Calculated properties

2H-SnS2 by optB86b-vdW -> isotropic modulus of rigidity 21.7 GPa, Young's modulus of a randomly oriented polycrystal 53.8 GPa, effective isotropic Poisson ratio 0.237, elastic modulus C11 122 GPa, elastic modulus C12 32.3 GPa, elastic modulus C13 13.1 GPa
Zn(NH3)2Se4 (P21) by r2SCAN+rVV10 -> distance to the convex hull 0.0 meV atom⁻¹, atomisation energy per atom 3.16 eV atom⁻¹, density ρ 3.64 g/cc
In4Sr3 (#71) by r²SCAN -> width of the energy range where the principal components of Re ε differ in sign 0.44 eV, interband ε_2 averaged over 800–2500 nm 17
InAl(BO3)2 (R-3), (10-14) surface by r²SCAN -> surface formation energy 1.0 J/m2
AgScO2(11-20) deposited on hexagonal MoTe2(0001), fit 2 by r2SCAN+rVV10 with HSE06 band edges -> E_v(AgScO2) - E_v(MoTe2) -0.453 eV, E_c(AgScO2) - E_c(MoTe2) 1.86 eV
ordered Hf0.5Zr0.5O2 (#7), La at the Zr position adjacent to La at the Hf position (La_Zr–La_Hf), ordered alloy structure by HSE06 -> metastable acceptor level (-/0) above E_v 1.45 eV, metastable acceptor level (-/0) below E_c 4.13 eV, metastable double acceptor level (2-/-) above E_v 0.86 eV, metastable double acceptor level (2-/-) below E_c 4.72 eV
Pm-3m ZrIr3(100) on Fm-3m TaC(100) by r2SCAN+rVV10 -> ideal work of separation (W_sep) 3.93 J/m2, shortest film–substrate distance 2.19 Å, work function of ZrIr3 minus that of TaC 1.61 eV
Ag6La2Ca (#191) by PBEsol -> bulk modulus B 56 GPa